Computed values

With r2SCAN + SOC, we obtain for K2B4O5(OH)4·H2O (P-1) a bandgap (r2SCAN, SOC included) of 5.92 eV.

With r2SCAN + SOC, we obtain for monoclinic Rb2Cd2PdCl8 (C2/m) a bandgap (r2SCAN, SOC included) of 2.03 eV.

With r2SCAN + SOC, we obtain for monoclinic V2O3(SeO4)2 (C2/c) a bandgap (r2SCAN, SOC included) of 2.45 eV.

Calculations on monoclinic Ac2MgZrO6 (P21/c) with r2SCAN + SOC yield a bandgap (r2SCAN, SOC included) of 5.05 eV.

With r2SCAN + SOC, we obtain for triclinic C15H21NO2 (P-1) a bandgap (r2SCAN, SOC included) of 4.75 eV.

Calculations on tetragonal RbLaSi(CN2)4 (I-4) with r2SCAN + SOC yield a bandgap (r2SCAN, SOC included) of 4.63 eV.

With r2SCAN + SOC, we obtain for monoclinic CuInZrSe3 (P21/m) a bandgap (r2SCAN, SOC included) of 0.47 eV.

Calculations on trigonal Ba3MgPa2O9 (P-3m1) with r2SCAN + SOC yield a bandgap (r2SCAN, SOC included) of 3.19 eV.

Calculations on monoclinic K5HF4 (C2/m) with r2SCAN + SOC yield a bandgap (r2SCAN, SOC included) of 4.59 eV.

With r2SCAN + SOC, we obtain for cubic NaSr2TcH6 (Fm-3m) a bandgap (r2SCAN, SOC included) of 1.85 eV.

Calculations on cubic Fr6BaCl8 (Fm-3m) with r2SCAN + SOC yield a bandgap (r2SCAN, SOC included) of 4.95 eV.

Calculations on rhombohedral K4CdBr6 (R-3c) with r2SCAN + SOC yield a bandgap (r2SCAN, SOC included) of 3.89 eV.